{"compound": "SrRhTeO6", "space_group": "P-31c, no. 163", "method": "r²SCAN", "enthalpy of formation [eV/atom]": -1.6}